{"formula": "Ba2Pb", "sg": "P63/mmc", "case": "(0001) surface", "xc": "r2SCAN", "remark": "perhaps lowered by a distortion", "E_surf [J/m²]": 0.44}
{"formula": "NbSi", "sg": "Pnma", "xc": "r2SCAN-L", "volume [Å^3/atom]": 15.4}
{"formula": "Rb3Cu2Cl7", "sg": "Ccce", "case": "(0 0 1) surface plane, terminated by 2 Cl, with Rb3Cu2Cl3 beneath, from the bulk band edges", "xc": "r2SCAN+rVV10", "surface ionization potential [eV]": 6.52}
{"formula": "Tl2ZnPdF6", "sg": "P4/mmm", "xc": "r2SCAN", "in-plane electron effective mass m*_ab [m_0]": 9.4}
{"formula": "tetragonal CsAuI3 perovskite", "xc": "r2SCAN+rVV10", "formation enthalpy [eV atom⁻¹]": -0.82}
{"formula": "amorphous Si4O5N2", "case": "holes trapped by the film itself, mean over sites", "xc": "HSE06", "remark": "this method failed its lab check in oxides; a learned potential made the glass; HSE06 spreads holes too much in silica; often metastable", "(2+/+) double donor level above the valence band [eV]": -1.06, "(2+/+) double donor level below the conduction band [eV]": 6.43, "(2+/0) transition level above the valence band [eV]": -0.38, "(2+/0) transition level below the conduction band [eV]": 5.74}
{"formula": "Sc9O5Te5", "sg": "P4/n", "xc": "r2SCAN+rVV10", "G [GPa]": 31, "E [GPa]": 83}
{"formula": "(C8H6O4)(C4H4N2)", "sg": "P-1", "xc": "r2SCAN+rVV10", "splitting of the top two valence bands [eV]": 0.43}
{"formula": "Ag3Ga2AlSe6", "sg": "I-4", "xc": "r2SCAN", "averaged Ag self-IFC [N/m]": 46, "averaged Ga self-IFC [N/m]": 150, "averaged Al self-IFC [N/m]": 165, "averaged Se self-IFC [N/m]": 132}
{"formula": "La2PtCu4Ga3", "sg": "P-4m2", "xc": "r2SCAN", "electron occupation of the 5d subshell per lanthanum atom": 2.2, "lanthanum 5d band centre (filled states only, Fermi level at zero) [eV]": -2.53, "electron occupation of the 4f subshell per lanthanum atom": 0.2, "lanthanum 4f band centre (filled states only, Fermi level at zero) [eV]": -1.84, "electron occupation of the 5d subshell per platinum atom": 9.1, "platinum 5d band centre (filled states only, Fermi level at zero) [eV]": -3.21}
{"formula": "RbLiPbSe2", "sg": "C2/m", "xc": "r2SCAN+rVV10", "volume [Å^3/atom]": 31.4}
{"formula": "Sc5Fe2Te2", "sg": "Cmcm", "xc": "r2SCAN", "3d-projected local density of states at the Fermi level per eV per scandium atom": 0.51, "3d-projected local density of states at the Fermi level per eV per iron atom": 0.31, "5s-projected local density of states at the Fermi level per eV per tellurium atom": 0.006, "5p-projected local density of states at the Fermi level per eV per tellurium atom": 0.053}
{"formula": "Ba2SeH2", "sg": "I4/mmm", "case": "-1% (100) biaxial strain", "xc": "r2SCAN", "minimum optical phonon frequency ω_min at the Γ point (imaginary modes negative) [cm^-1]": 73.76}
{"formula": "Na2LiRhCl6", "sg": "R3", "xc": "HSE06+BSE", "lowest dipole-allowed exciton energy [eV]": 2.949}
{"formula": "Cs2NaTiF6", "sg": "C2/m", "xc": "r2SCAN+U", "electron density-of-states effective mass [m_0]": 14, "effective DOS N_c (T = 300 K) [per cm³]": 1.3e+21, "energy separation to the next conduction band of the same spin [eV]": 0.00, "spin splitting between the conduction band edges [eV]": 0.65, "hole DOS mass m_dh [m_0]": 12, "300 K effective density of valence-band states N_V [per cm³]": 1.1e+21}
{"formula": "Li8La7Ge10", "sg": "Cmmm", "xc": "r2SCAN", "stiffness coefficient c11 [GPa]": 96.4, "stiffness coefficient c12 [GPa]": 22.8, "stiffness coefficient c13 [GPa]": 42.5, "stiffness coefficient c22 [GPa]": 135, "stiffness coefficient c23 [GPa]": 29.0, "stiffness coefficient c33 [GPa]": 124}
{"formula": "PbB2S4", "sg": "I422", "xc": "HSE06", "computed energy gap [eV]": 3.37}
{"formula": "Ni9InAl2", "sg": "P4/mmm", "xc": "r2SCAN", "magnitude of e²qQ/h at the Al site [MHz]": 0.291, "highest pure quadrupole resonance frequency of aluminum [MHz]": 0.087}
{"formula": "TlSr2FeO5", "sg": "Cmc21", "xc": "r2SCAN+U", "energy separation to the next valence band of the same spin [eV]": 0.01}
{"formula": "NaAlO2", "sg": "Ia-3d", "xc": "r2SCAN", "formation enthalpy [eV atom⁻¹]": -2.73, "lab value": "NaAlO2 (Pna21): formation enthalpy = -273 kcal/mol (298 K)"}
{"formula": "CaAgGa", "sg": "Imm2", "xc": "r2SCAN", "remark": "metallic, and in good metals electrons carry most of the heat", "ratio of bulk to shear moduli (K/G)": 2.06, "longitudinal elastic wave velocity (v_l) [km/s]": 4.19, "shear-wave speed c_s [km/s]": 2.27, "mean sound velocity v_m [km/s]": 2.54, "θ_D [K]": 270, "κ_ph,min [W/(m·K)]": 0.62}
{"formula": "Rh3Al2", "sg": "I4/mmm", "xc": "r2SCAN", "magnetic moment per atom [μB per atom]": 0.00}
{"formula": "Zr4AgIn3", "sg": "I4/mmm", "xc": "r2SCAN", "formation enthalpy [eV atom⁻¹]": -0.33}
{"formula": "TlAlNP", "sg": "Pmc21", "xc": "PET-OMAD-S (machine-learned potential)", "bulk modulus B_0 [GPa]": 93}